Compound	Space group	Functional	Result
Cu2CdGeTe4	I-42m	LDA	unit cell volume (16 atoms) 436.4 Å³
FeCoB	Amm2	PET-OMat-S (machine-learned potential)	unit-cell volume 212.8 Å³; number of formula units Z 8